Calculations on CsTe4Yb (P4/nbm) with r²SCAN+rVV10 yield a unit-cell volume (Z = 2) of 439.4 Å³.